Computed values

r2SCAN+rVV10 run on ZnSnSiO₅ (Pnma) finished: theoretical least direct gap = 2.82 eV
r2SCAN+rVV10 run on Pnma PtSi(011) on Fm-3m CsH(100) (remark: this method failed a lab check: work of separation) finished: work of separation = 1.02 J/m²
r2SCAN meta-GGA run on 2H-NaTaS₂ finished: nearest neighbours (Ta–S) = 2.50 Å, nearest neighbours (Na–S) = 2.79 Å
r2SCAN meta-GGA run on Ti₃TaRh₂ (P4/mmm) finished: width of hyperbolic range = 0.00 eV, mean interband ε2 from 800 to 2500 nm = 49
r2SCAN meta-GGA run on BaCoUS₃ (Cmcm) finished: magnetisation = 0.084 T
r2SCAN meta-GGA run on KNbO(P₂O₇) (P2₁/c) finished: mean phonon frequency (K) = 103 cm-1, mean phonon frequency (Nb) = 256 cm-1, mean phonon frequency (P) = 647 cm-1, mean phonon frequency (O) = 501 cm-1
an estimate of Ce³⁺'s light (r2SCAN+U ΔSCF and a learned potential's force constants) run on SrGeO₃ (P-1) finished: estimated Stokes shift of Ce³⁺ = 0.40 eV, estimated width of each of Ce³⁺'s two emission bands at 300 K = 258 meV
r2SCAN with HSE06 band edges run on Ca₂SnO₄ (Pbam), Oᵢ center, in the growth that favours it most finished: formation energy with Fermi level at valence band top (charge +2) = 0.47 eV, formation energy with Fermi level at valence band top (charge +1) = 0.85 eV, formation energy with Fermi level at valence band top (charge 0) = 1.89 eV, formation energy with Fermi level at valence band top (charge -1) = 4.88 eV, formation energy with Fermi level at valence band top (charge -2) = 7.56 eV
r2SCAN+rVV10 run on CsAuSe₃ (C2/c) finished: energy above hull = 7 meV/atom, cohesive energy = 3.10 eV/atom, density = 6.07 g/cm³, formation energy with spin-orbit coupling = -0.557 eV/atom
r2SCAN meta-GGA run on Ti₂ZnAl₃ (Cmmm) finished: unscreened plasma energy of free electrons = 3.97 eV, least unscreened plasma energy over polarisations = 3.53 eV, lowest plasmon = 16.28 eV, plasmonic quality −ε1/ε2 at 633 nm = 0.08, sunlight absorbed by an opaque piece = 44 %, daylight through a 10 nm film = 24 %
r2SCAN with HSE06 band edges run on SrTiSiO₅ (C2/c), V_Si center finished: unpaired electrons (charge +4) = 2, unpaired electrons (charge +3) = 1, unpaired electrons (charge +2) = 0.00, unpaired electrons (charge +1) = 1, unpaired electrons (charge -2) = 0.00, unpaired electrons (charge -4) = 0.00
r2SCAN + SOC run on In2Po5 (C2/m) finished: valence spin splitting = 0.00 meV, valence spin splitting coefficient α = 0.00 eV Å, conduction spin splitting = 0.00 meV, conduction spin splitting coefficient α = 0.00 eV Å
r2SCAN meta-GGA run on wurtzite CdSe (P63mc), -1% biaxial strain in the (10-10) plane finished: energy relative to the unstrained cell = 1.223 meV/atom, mean in-plane stress, positive in tension = -0.681 GPa
r2SCAN+rVV10 run on CsCu2SnCl8 (P-1) finished: volume = 25.6 Å³/atom
r2SCAN meta-GGA run on Ta₂W (C2/m) finished: elastic constant (C11) = 334 GPa, elastic constant (C12) = 183 GPa, elastic constant (C13) = 177 GPa, elastic constant (C22) = 339 GPa, elastic constant (C23) = 192 GPa, elastic constant (C33) = 327 GPa
HSE06 hybrid DFT run on Sc4Al3N7 (R3m) finished: theoretical band gap = 1.37 eV
r2SCAN meta-GGA run on Co₂Ir (Immm) finished: elastic constant (C11) = 386 GPa, elastic constant (C12) = 164 GPa, elastic constant (C13) = 106 GPa, elastic constant (C22) = 282 GPa, elastic constant (C23) = 215 GPa, elastic constant (C33) = 420 GPa
r2SCAN + SOC run on BaBO₂(OH) (P2₁/c) finished: valence spin splitting = 0.00 meV, valence spin splitting coefficient α = 0.00 eV Å, conduction spin splitting = 0.00 meV, conduction spin splitting coefficient α = 0.00 eV Å
r2SCAN meta-GGA run on LiNbWO6 (P-421m), (100) surface, ending in 3 O over LiNbW finished: outer atoms move out from slab middle (O) = 0.11 Å
r2SCAN meta-GGA run on CaBi₆O₄(AsO₄)₄ (P-1) finished: electron mass (at 9° from [10−1]) = 0.84 m_e, electron mass (at 27° from the normal to the bc plane) = 1.2 m_e, electron mass (at 14° from the normal to the ac plane) = 4.2 m_e
r2SCAN meta-GGA run on LuYTa2O8 (P2) finished: lowest optical phonon at the zone centre (negative if imaginary) = 103.8 cm⁻¹, mean electronic relative permittivity = 4.352, long-wavelength refractive index (mean over directions) = 2.086
HSE06 hybrid DFT run on SrRh2Zn (R-3m) finished: lowest optical phonon at the zone centre (negative if imaginary) = 48.14 cm⁻¹
r2SCAN meta-GGA run on Rh₄IrPt₅ (P-1) finished: elastic constant (C24) = -15.1 GPa, elastic constant (C25) = 11.3 GPa, elastic constant (C26) = 15.0 GPa, elastic constant (C34) = 11.4 GPa, elastic constant (C35) = -22.2 GPa, elastic constant (C36) = 3.3 GPa
r2SCAN meta-GGA run on Sc₃NiPt₂ (P-3m1) finished: reflectance (450 nm) = 26 %, reflectance (550 nm) = 41 %, reflectance (633 nm) = 54 %, reflectance (650 nm) = 56 %
r2SCAN meta-GGA run on LaPt₃Ge₂ (P6₃/mmc) finished: interband ε2 (3 eV) = 12, interband ε2 (5 eV) = 8.4
r2SCAN meta-GGA run on NaLa2IrO6 (P21/c), at 600 K finished: lattice thermal conductivity (a) = 1.6 W/(m K), lattice thermal conductivity (b) = 1.7 W/(m K), lattice thermal conductivity (c) = 1.7 W/(m K)
r2SCAN meta-GGA run on RbIn(SeO3)2 (Pnma), at 300 K finished: lattice thermal conductivity within one 100 nm grain (a) = 0.73 W/(m K), lattice thermal conductivity within one 100 nm grain (b) = 1.4 W/(m K), lattice thermal conductivity within one 100 nm grain (c) = 0.53 W/(m K)
r2SCAN meta-GGA run on La₂ZnIrO₆ (R-3) finished: mean Bader charge (La) = 2.15 e, mean Bader charge (Zn) = 1.39 e, mean Bader charge (Ir) = 1.68 e, mean Bader charge (O) = -1.23 e
r2SCAN meta-GGA run on Zr₂AuSb₃ (P-4m2) finished: electrons per atom (filled shells, Zr 4d) = 3.1, band centre from the Fermi level (filled shells, Zr 4d) = -2.21 eV, electrons per atom (filled shells, Au 5d) = 9.6, band centre from the Fermi level (filled shells, Au 5d) = -5.07 eV, electrons per atom (filled shells, Sb 5s) = 1.6, band centre from the Fermi level (filled shells, Sb 5s) = -9.44 eV
r2SCAN meta-GGA run on ordered Ba₀.₅Ca₁.₅Ge (Pmc2₁) finished: highest phonon frequency = 220 cm-1, highest longitudinal phonon frequency at gamma = 219 cm-1, mean phonon frequency = 126 cm-1, Debye temperature of the mean phonon frequency = 241 K, widest phonon gap = 0 cm-1, zero point energy = 23.3 meV/atom
r2SCAN meta-GGA run on Sr₂Cu₃AuSb₄ (P-4m2) finished: electrons per atom (filled shells, Sb 5p) = 4.1, band centre from the Fermi level (filled shells, Sb 5p) = -3.24 eV
HSE06 + SOC run on Ge₃Te₂Se (Pmmn), electrons in the conduction band finished: highest power factor over relaxation time (600 K) = 140 ×10¹⁰ W/(m K² s)